crystal  symmetry  case  functional  remark  result
Fe2SeS3  Pm  at 300 K  r2SCAN meta-GGA  -  lattice thermal conductivity (a) 24 W/(m K); lattice thermal conductivity (b) 38 W/(m K); lattice thermal conductivity (c) 23 W/(m K)
MoN  P63/mmc  at 600 K  r2SCAN meta-GGA  metallic, and in good metals electrons carry most of the heat; by r2SCAN, their part is 39 W/(m K) at 300 K; the lattice part leaves out scattering by electrons, so may be too high  lattice thermal conductivity 12 W/(m K); isotopically pure lattice thermal conductivity 13 W/(m K); lattice thermal conductivity in 100 nm grains 9.5 W/(m K); lattice thermal diffusivity 3.1 mm²/s; isochoric heat capacity 3.85 MJ/(m³ K); heat capacity weighted anharmonic linewidth percent of frequency 1.9